r2SCAN+U run on SrMgNiF6 (P-31c, No. 163), neutral F vacancy defect, in the fluorine-rich limit finished: total magnetic moment change ΔM = -1 Bohr magnetons